Simulation summary

Crystal; Symmetry; Functional; Quadrupole coupling size (Ni) [MHz]; Highest NQR line (Ni) [MHz]
Nb-Ni-Ir compound NbNiIr2; P4/mmm, #123; DFT-r2SCAN; 0.516; 0.258